DFT results

Ca2HfN2 (space group R-3m) by r2SCAN+rVV10 -> smallest principal value of ħω_p 1.39 eV, median-to-maximum ratio of the plasma frequencies along the three principal axes 1, solar-weighted absorptance of a planar surface 54 %, visible light transmission (VLT) at 10 nm film thickness 64 %, localised surface plasmon Q factor (−ε1/ε2) for 1064 nm light 0.95, R(1064 nm) 63 %
Re3B/Ge(111) interface by DFT-r2SCAN -> interfacial energy 1.44 J/m^2
Cs3YU2Se6 (space group C2/m, No. 12) by r2SCAN+rVV10 -> conduction-band effective mass along b 0.39 m₀, effective mass of electrons along the crystallographic a axis 0.42 m₀, conduction-band effective mass normal to the (001) plane 0.60 m₀
KPO2F2 (space group Pnma), holes by HSE06 + SOC (remark: The holes are so heavy that they may hop rather than move in bands, which the calculation assumes) -> maximum PF/τ at 300 K 9.4 ×10¹⁰ W/(m K² s), maximum PF/τ at 600 K 9.2 ×10¹⁰ W/(m K² s), maximum PF/τ at 900 K 7.4 ×10¹⁰ W/(m K² s)
Ba2YAlSe5 (space group P-1, No. 2), vacant Y site by r2SCAN+rVV10 with HSE06 band edges -> ZPL of the conduction-band-to-defect transition (initial charge state +1) 1.43 eV, relaxation energy E_rel (electron capture, initial charge +1) 1.03 eV, mean phonon energy Eph for capture of an electron by the +1 charge state 17 meV, lower-bound estimate of the Huang–Rhys parameter S for electron trapping in charge state +1 61.4, classical nonradiative multiphonon (NMP) barrier for electron capture in charge state +1 0.04 eV
Y2Pt4InGa3 (space group P-4m2, No. 115) by DFT-r2SCAN -> yttrium electric field gradient (Vzz) 5.34 ×10²¹ V/m², Y quadrupolar asymmetry parameter ηQ 0.05, indium electric field gradient (Vzz) -9.34 ×10²¹ V/m², In quadrupolar asymmetry parameter ηQ 0.00, abs(CQ) for In 174 MHz, highest In NQR frequency 29.0 MHz
Zr4InN2 (space group P63/mmc, No. 194) by r2SCAN, with independent particles -> k_film(365 nm) 2.33, refractive index n of the film at 365 nm 2.20
tulameenite (FePt2Cu) by DFT-r2SCAN -> theoretical density 15.46 g/cm3, formation energy ΔEcp relative to the most competing phases 21 meV atom⁻¹, cohesive energy 5.29 eV/atom, DOS(EF) 0.29 per eV per atom; vs measured: density 14.9 g/cm³ (tulameenite)
MgIn2Al (space group I-4m2, No. 119) by DFT-r2SCAN -> electronic DOS at the Fermi energy 0.38 per eV per atom
Rh2GeAs (space group Pmc21) by DFT-r2SCAN -> ⟨V_Bader⟩(Rh) 15.9 Å³, ⟨V_Bader⟩(Ge) 13.8 Å³, ⟨V_Bader⟩(As) 15.7 Å³
amorphous Hf81Al19 oxide by r2SCAN+rVV10 (remark: a learned potential made the glass) -> mass per unit volume 8.68 g/cm3
Ba7Bi8O24 (space group R32, No. 155) by r2SCAN+rVV10 -> smallest principal value of ħω_p 3.43 eV, median-to-maximum ratio of the plasma frequencies along the three principal axes 1, solar-weighted absorptance of a planar surface 55 %, visible light transmission (VLT) at 10 nm film thickness 90 %, localised surface plasmon Q factor (−ε1/ε2) for 633 nm light 0.00, R(633 nm) 2 %